Simulation summary

Au2Sb (P-3m1, no. 164) by r2SCAN+rVV10 => unit-cell volume 65.16 Å³, number of formula units Z 1
mercurous sulfate (Hg2SO4) (P2/c, no. 13) by HSEsol => unit-cell volume (14 atoms) 233.1 Å³, volume per atom 16.65 Å³
Al5Cu (P-62m, no. 189) by MS1 => unit-cell volume 92.80 Å³, number of atoms in the cell 6
Ni2AgGe (Fm-3m) by RPBE => unit-cell volume 220.2 Å³, number of formula units Z 4, volume per atom 13.76 Å³
WC-type tantalum nitride by PET-MAD-S 1.6 (machine-learned potential) => unit-cell volume (Z = 1) 21.47 Å³
Mn2FeGe (F-43m) by r²SCAN => unit-cell volume 206.1 Å³, number of formula units Z 4, volume per atom 12.88 Å³
SnSiSe4 (I-4, no. 82) by MACE-MPA-0 (machine-learned potential) => unit-cell volume (12 atoms) 364.0 Å³, volume per atom 30.34 Å³
double perovskite CrSr2SbO6 (C2/m, no. 12) by r²SCAN => unit-cell volume 244.6 Å³, number of formula units Z 2
In2STe2 (P2/m) by r2SCAN+D3(BJ) => unit-cell volume 282.6 Å³, number of formula units Z 2
Sn2Te3 (R-3m, no. 166) by rev-vdW-DF2 => unit-cell volume (hexagonal axes) 475.1 Å³, number of atoms in the cell 15
Ge8SSe3Te4 (R-3m) by rev-vdW-DF2 => unit-cell volume (hexagonal axes) 1208 Å³, number of formula units Z 3, volume per atom 25.16 Å³
NbInSi2 (R3m, no. 160) by PET-MAD-S 1.6 (machine-learned potential) => unit-cell volume (hexagonal axes) 228.5 Å³, number of formula units Z 3
InMnRbF6 (Imma, no. 74) by PBE+U => unit-cell volume (36 atoms) 684.4 Å³, volume per atom 19.01 Å³
VHf2 (I4/mcm, no. 140) by r²SCAN => unit-cell volume 244.1 Å³, number of formula units Z 4
PdGeTe (F-43m, no. 216) by r²SCAN => unit-cell volume 265.1 Å³, number of atoms in the cell 12
BiRaO2I (Cmcm, no. 63) by PET-MAD-S 1.6 (machine-learned potential) => unit-cell volume 545.6 Å³, number of formula units Z 4
Bi3Cu (R-3m, no. 166) by r2SCAN+rVV10 => unit-cell volume (hexagonal axes, 12 atoms) 324.1 Å³, volume per atom 27.01 Å³
TiGeSb (Pnma, no. 62) by r²SCAN => unit-cell volume (12 atoms) 227.8 Å³
indium phosphate (InPO4) (I-4, no. 82) by r²SCAN => unit-cell volume 207.8 Å³, number of formula units Z 2
cubic germanium telluride (Fm-3m, no. 225) by MACE-MPA-0 (machine-learned potential) => unit-cell volume (8 atoms) 216.9 Å³
VCsSSe2 (P-1, no. 2) by r²SCAN => unit-cell volume (10 atoms) 300.3 Å³, volume per atom 30.03 Å³
ZnInGaHfN4 (Pm) by r2SCAN+SOC => unit-cell volume 107.6 Å³, number of formula units Z 1, volume per atom 13.45 Å³
Be2Co4NbSi2 (I4/mmm, no. 139) by r²SCAN => unit-cell volume (Z = 4) 378.4 Å³
BiGaCu2O6 (R3, no. 146) by SevenNet-0 (machine-learned potential) => unit-cell volume (hexagonal axes) 337.0 Å³, number of formula units Z 3
GaFeN2F6 (Ima2, no. 46) by r2SCAN+U => unit-cell volume (Z = 4) 539.2 Å³, volume per atom 13.48 Å³
AlTi5Rh2Cu4 (I4mm, no. 107) by GGA-PBEsol => unit-cell volume (24 atoms) 334.2 Å³
Cu2CeSrO4 (C2/c, no. 15) by r²SCAN => unit-cell volume 547.5 Å³, number of atoms in the cell 32
cesium hydride (CsH) (P6_3/mmc, no. 194) by DFT-LDA => unit-cell volume (Z = 2) 111.0 Å³, volume per atom 27.76 Å³
A15 trivanadium silicide (Pm-3n, no. 223) by TM => unit-cell volume 102.7 Å³, number of atoms in the cell 8
IrLiK2Br6 (P-3m1, no. 164) by r²SCAN => unit-cell volume 299.2 Å³, number of formula units Z 1
VBiO3 (Pm-3m) by PET-OMat-S (machine-learned potential) (remark: not the ground state) => unit-cell volume 61.68 Å³, number of atoms in the cell 5
diyttrium carbide electride (R-3m, no. 166) by SCAN => unit-cell volume (hexagonal axes) 207.7 Å³, number of atoms in the cell 9